Calculated properties

Crystal; Symmetry; Theory; Remark; Result
orthorhombic GaCu5; Cmmm, no. 65; GGA-PBEsol; -; "unit cell volume 141.5 Å³; number of formula units Z 2"
hexagonal close-packed elemental tantalum; -; MACE-MPA-0 (machine-learned potential); -; volume of the unit cell (2 atoms) 37.12 Å³
orthorhombic ZnCdGe; Cmcm, no. 63; HISS; doubtful: the cell's symmetry or starting geometry may have kept it from a lower structure; "unit cell volume 241.4 Å³; number of formula units Z 4; volume per atom 20.11 Å³"
rhombohedral Pd3Sr2O8; R-3m, no. 166; r²SCAN; -; "conventional cell volume (hexagonal axes) 545.2 Å³; number of atoms in the cell 39"
trigonal Sn2GeSi5; P3m1, no. 156; LDA; -; "conventional cell volume 185.1 Å³; number of atoms in the cell 8"
zincblende cadmium monosulfide; -; r²SCAN; -; "unit cell volume 203.7 Å³; number of atoms in the cell 8"
monoclinic NiCu2SiO5; C2/c, no. 15; r²SCAN+U; -; "unit cell volume 379.4 Å³; number of formula units Z 4"
InGaP2; P3m1; PET-OMat-S (machine-learned potential); -; conventional cell volume (4 atoms) 94.60 Å³
tetragonal Al2LiSc3; P4/mmm, no. 123; HISS; -; "unit cell volume 119.1 Å³; number of atoms in the cell 6"
tetragonal Zn2PtPd6; P42/mnm, no. 136; r²SCAN; -; cell volume V (18 atoms) 263.2 Å³
rhombohedral GaAg2AuLa4; R-3m, no. 166; r²SCAN; -; "unit cell volume (hexagonal axes) 654.8 Å³; number of formula units Z 3"
orthorhombic Pd4CsTeSe; Amm2, no. 38; r²SCAN; -; "unit cell volume 335.0 Å³; number of atoms in the cell 14"
SnS2; I-42d; GGA-PBEsol; -; "unit cell volume 330.2 Å³; number of atoms in the cell 12"
tetragonal GaInB2N4; I-42m, no. 121; LDA; -; volume of the unit cell (16 atoms) 143.7 Å³
Pt2CuGa; Pmmn; r²SCAN; -; "unit cell volume (Z = 2) 111.7 Å³; volume per atom 13.96 Å³"
cubic InPt4Er; F-43m, no. 216; r²SCAN; -; "unit cell volume 432.5 Å³; number of formula units Z 4"